According to Boltzmann equation in r2SCAN+rVV10, Pt3Rb2Se4 in Fmmm (temperature: 300) has an isotropic average of the lattice thermal conductivity tensor at 300 K (Boltzmann transport, r2SCAN meta-GGA) of 1.50 W/m-K.

According to Boltzmann equation in r2SCAN, Sr2HgUO6 in R-3m (temperature: 300) has an isotropic average of the lattice thermal conductivity tensor at 300 K (Boltzmann transport, r2SCAN meta-GGA) of 6.42 W/m-K and a fraction of the phonon thermal conductivity carried by interband tunneling at 300 K (r2SCAN BTE) of 3 %.

At the Boltzmann equation in r2SCAN level, Tm2KPS2 in P-3m1 (temperature: 300) shows an isotropic average of the lattice thermal conductivity tensor at 300 K (Boltzmann transport, r2SCAN meta-GGA) of 5.33 W/m-K, a lowest directional κL at 300 K (r2SCAN) of 2.38 W/m-K, a κph anisotropy (most conductive over least conductive direction) at T = 300 K in r2SCAN of 2.9, a mean relative phonon linewidth at 300 K (r2SCAN) of 1.2 % and a fraction of the phonon thermal conductivity carried by interband tunneling at 300 K (r2SCAN BTE) of 2 %.